- Sr2CaAl2P4 [#12]: r2SCAN elastic constant C11 100 GPa, elastic constant C12 22.8 GPa, elastic constant C13 21.2 GPa, elastic constant C22 131 GPa, elastic constant C23 26.2 GPa, elastic constant C33 107 GPa